Formula	Space group	Method	Result
AgScTe2	P2/m, No. 10	HSE06	volume of the unit cell 234.1 Å³; number of atoms in the cell 8
MoWC	P21212, No. 18	PET-MAD-S 1.6 (machine-learned potential)	volume of the unit cell 149.3 Å³; number of atoms in the cell 12; volume per atom 12.44 Å³
alpha-MgH2	P42/mnm, No. 136	PBEsol	volume of the unit cell (6 atoms) 60.02 Å³; volume per atom 10.00 Å³
YGe3O6H3	R3m, No. 160	r2SCAN	volume of the unit cell (hexagonal axes, Z = 3) 570.9 Å³
Bi3Sn2Au6Sb	Amm2, No. 38	MACE-MPA-0 (machine-learned potential)	volume of the unit cell 606.9 Å³; number of atoms in the cell 24; volume per atom 25.29 Å³
BiAg3Se4	Pc, No. 7	MACE-MPA-0 (machine-learned potential)	volume of the unit cell 468.9 Å³; number of atoms in the cell 16
YScSe3	Fddd	r²SCAN+rVV10	volume of the unit cell (Z = 16) 2078 Å³
Sn2Zr	Fddd, No. 70	r2SCAN	volume of the unit cell (Z = 8) 547.0 Å³